Computed values

## CsGaHfSi9Te2Ti4Zr (Pm, no. 6)
r2SCAN+rVV10 results
unit-cell volume: 681.7 Å³
number of atoms in the cell: 38

## MoSn2 (P6222)
DFT-LDA results
cell volume (Z = 3): 170.6 Å³